First-principles data

DFT-r2SCAN run on AgCu5S4 (Pmmn) finished: ΔHf = -0.19 eV atom⁻¹
DFT-r2SCAN run on gallium trifluoride (GaF3) (Im-3) finished: NN Ga–F separation = 1.89 Å
r2SCAN+U run on Na2Li2NiTeO6 (C2) finished: avg. Bader vol. (Na) = 7.1 Å³, avg. Bader vol. (Li) = 3.3 Å³, avg. Bader vol. (Ni) = 9.4 Å³, avg. Bader vol. (Te) = 8.6 Å³, avg. Bader vol. (O) = 14.3 Å³
DFT-PBEsol run on Fe8Co (I4/mmm), neutral Fe vacancy (VFe) (next to 2 Co and 6 Fe), 27 atoms per supercell finished: density of electronic states g(E) within roughly 0.4 eV on either side of the Fermi level = 0.945 states/eV per atom, degree of spin polarisation around EF = 14.84 %, net spin magnetisation per cell = 56.84 Bohr magnetons, largest atomic spin magnetic moment = 2.473 Bohr magnetons
DFT-r2SCAN run on BaInSn3 (Cmcm) finished: stiffness matrix element C11 = 57.9 GPa, stiffness matrix element C12 = 21.9 GPa, stiffness matrix element C13 = 50.2 GPa, stiffness matrix element C22 = 75.2 GPa, stiffness matrix element C23 = 23.3 GPa, stiffness matrix element C33 = 55.3 GPa
WC run on Be3HgTe4 (P-43m) finished: ΔHf = -0.26 eV atom⁻¹
DFT-r2SCAN run on Sr2HoSbO6 (P21/c) finished: 2p orbital population per O atom (occupied states) = 5.1, occupied O 2p band centre relative to the VBM = -1.50 eV
DFT-r2SCAN run on Li4Ba3Bi4(110) surface (Immm) finished: surface energy σ = 0.52 J m⁻²
r2SCAN with HSE06 band edges run on GaAl3O6 (P-1), Si substituting for Al (SiAl), 2i site, fractional coordinates 0.2, 0.7, 0.18, growth regime where this defect forms most readily (remark: further charges may be stable) finished: formation energy at the VBM for charge state +1 = -3.00 eV, formation energy at the VBM for charge state -1 = 8.35 eV
DFT-r2SCAN run on Mn3Pt (I4/mmm) finished: Drude plasma energy ħΩ_p = 3.35 eV, rms Fermi velocity ⟨v_F²⟩^(1/2) = 4.05 ×10⁵ m/s, resistivity–mean free path product (ρλ) = 19.3 ×10⁻¹⁶ Ω m², lowest free-carrier plasma energy = 2.69 eV, maximum plasma energy ħω_p = 3.64 eV, resistivity scaling figure of merit ρλ for the best axis = 16.3 ×10⁻¹⁶ Ω m²
DFT-r2SCAN run on Ag3SbCl2F6 (C2/m) finished: ΔHf = -1.69 eV atom⁻¹
DFT-HSE06 run on Ti2Li (I4/mmm) finished: ΔHf = 0.14 eV atom⁻¹
PET-OMat-S (machine-learned potential) run on Ru2Al3 (I4/mmm), +2% [100] uniaxial strain finished: strain energy = 3.472 meV atom⁻¹, uniaxial stress (tension positive) = 4.056 GPa
a dielectric-dependent hybrid + spin-orbit coupling run on β-Al0.25Ga1.75O3/β-Al0.75Ga1.25O3 on β-Ga2O3(001) (remark: this method failed a lab check: barrier for holes) finished: VBO (β-Al0.25Ga1.75O3 relative to β-Al0.75Ga1.25O3) = 0.0446 eV
DFT (LDA) run on Ba3SSe2 (P-3m1), N substituting for S (NS), 1 out of 4 (remark: doubtful) finished: calculated widest DOS gap near the Fermi level EF = 1.414 eV
DFT-r2SCAN run on Ba2LuAg5S6 (C2/m) finished: conduction-band density-of-states effective mass = 0.57 m0, electron effective density of states (Nc) at 300 K = 1.1e+19 cm^-3, energy of the next conduction band above the lowest one = 0.58 eV, hole mass = 1.0 m0, hole DOS effective mass = 1.1 m0, effective valence band density of states (300 K) = 2.9e+19 cm^-3